Compound; Space group; Case; Functional; Result
hexagonal Ti₂SbTe₂; P6₃/mmc; -; r2SCAN+rVV10; "shear modulus μ 23 GPa; Young's modulus 59 GPa"
cristobalite-like GeSe₂; I4̄2d; substitutional vanadium on the Ge site; hybrid DFT (HSE06); "zero-phonon line for electron capture in charge state 0 1.39 eV; Franck–Condon relaxation energy on electron trapping by the 0 charge state 0.36 eV; average phonon energy ⟨ħω⟩ for electron trapping at a defect of charge 0 27 meV; HR factor S, lower limit (e⁻ capture, charge state 0) 13.3; classical electron capture barrier for charge state 0 0.75 eV; emission maximum assuming radiative electron capture by a center of charge 0 1.03 eV"